{"formula": "LiGaSi2O6 clinopyroxene", "sg": "C2/c", "case": "holes", "xc": "r2SCAN + spin-orbit coupling", "thermoelectric power (TEP) at 600 K with doping of 1e+18 per cubic centimetre [μV/K]": 798, "thermoelectric power (TEP) at 600 K with doping of 1e+19 per cubic centimetre [μV/K]": 600, "thermoelectric power (TEP) at 600 K with doping of 1e+20 per cubic centimetre [μV/K]": 402, "thermoelectric power (TEP) at 600 K with doping of 1e+21 per cubic centimetre [μV/K]": 206}
{"formula": "monoclinic Ca5VO6", "sg": "C2/m", "xc": "HSE06", "remark": "not the ground state; without LO-TO splitting", "highest optical phonon frequency at Γ [cm-1]": 496}
{"formula": "trigonal Nb3TeI7", "sg": "P3m1", "case": "iodine vacancy (VI), site 3d at 0.5 0.5 0.22, in equilibrium with the phases into which the crystal would decompose", "xc": "r2SCAN+rVV10 with HSE06 band edges", "defect formation energy of the +1 charge state for EF at the valence band edge [eV]": 0.49, "defect formation energy of the 0 charge state for EF at the valence band edge [eV]": 1.53}
{"formula": "Pm-3m RuAl(100) on Fm-3m KCl(100)", "xc": "r2SCAN+rVV10", "remark": "this method failed a lab check: work of separation", "interface separation energy [J m-2]": 0.79}